DFT results

Calculations on La$_{3}$AsS$_{6}$ (space group Cmc2$_{1}$) (at 300 K) with r2SCAN+rVV10 yield a C$_{V}$ per unit volume of 1.43 MJ/(m³ K) and a cubic anharmonicity of the forces at classical thermal amplitudes as a percentage of the harmonic term of 19.